Task: estimate the HSE06+SOC result for the CdSeTe (Te fraction 0.6875)/In0.75Al0.25As0.375Sb0.625 interface, coherently strained to (110)-oriented CdSe0.6875Te0.3125.
Answer: band offset VBM(CdSe0.3125Te0.6875) − VBM(In0.75Al0.25As0.375Sb0.625) -0.538 eV, computed band gap of CdSe0.3125Te0.6875 1.10 eV and computed band gap of In0.75Al0.25As0.375Sb0.625 0.462 eV

Task: estimate the HSE06 result for Al1 As1 Ga2 In2 P4 (No. 8) (+1.2% [100] uniaxial strain).
Answer: lattice parameter a 21.06 angstrom, b-axis length 4.005 angstrom, c 5.666 angstrom, theoretical density 4.300 g/cm^3, mean distance to the closest neighbouring atom 2.419 angstrom and shortest In–neighbor distance in the first coordination shell 2.529 angstrom